DFT results

Task: estimate the DFT-r2SCAN result for GaCo2Y3 in P4/mmm, no. 123.
Answer: total magnetic moment per atom 0.19 μB per atom

Task: estimate the DFT-r2SCAN result for Ca2MnAlS5 in Cmc21.
Answer: total magnetic moment per atom 0.00 μB per atom

Task: estimate the DFT-HSE06 result for α-cobalt in P6_3/mmc, no. 194 (+1% strain applied along the [1-100] axis) (remark: doubtful: the cell isn't fully relaxed).
Answer: total magnetic moment per atom 2.15 μB per atom
Experiment gives unstrained Co (P63/mmc) a saturation moment per atom of 1.72 μB (extrapolated to 0 K).

Q: What does rVV10 give for europium(II) fluoride (EuF2) in Fm-3m, no. 225?
A: The total magnetic moment per atom is 2.32 μB per atom.

Q: What does DFT-r2SCAN give for GaMnFe2 in P4/mmm, no. 123?
A: The total magnetic moment per atom is 2.04 μB per atom.

Task: estimate the DFT-r2SCAN result for Fe2MnCr5Nb4 in Amm2, no. 38.
Answer: total magnetic moment per atom 0.16 μB per atom

Q: What does r²SCAN+rVV10 give for Bi2Ba5O2 in P4/mmm, no. 123?
A: The total magnetic moment per atom is 0.00 μB per atom.

Task: estimate the AM05 result for Fe4TiHf in F-43m, no. 216 (remark: doubtful).
Answer: total magnetic moment per atom 0.96 μB per atom

Task: estimate the DFT-r2SCAN result for Ga6AgNa in P4/mmm, no. 123.
Answer: total magnetic moment per atom 0.00 μB per atom

Q: What does DFT-r2SCAN give for FePSe in P2_1/c, no. 14?
A: The total magnetic moment per atom is 0.00 μB per atom.

Q: What does revTPSS give for RhScBaO6 in P312, no. 149?
A: The total magnetic moment per atom is 0.22 μB per atom.

Task: estimate the DFT-r2SCAN result for Fe2Sc3Si3 in Cmcm, no. 63.
Answer: total magnetic moment per atom 0.00 μB per atom